PtV5 (space group C2/m, No. 12) was studied in PET-MAD-S 1.6 (machine-learned potential), where its lowest zone-centre optic mode frequency (negative when imaginary) equals 136.8 1/cm.

Within r²SCAN+rVV10, TlAs4O6Br (space group P6/mmm, No. 191) is found to have a bulk modulus (K) of 34.7 GPa.

Within r²SCAN+rVV10, Ti3Al(10-10) on top of InS(010) (remark: this method failed a lab check: work of separation) is found to have a W_sep of 3.11 J m⁻².

Within r²SCAN+U, Cr3AlFeMgO8 (space group P1, No. 1) is found to have an effective hole mass along a direction 9° from the a axis of 12 m₀.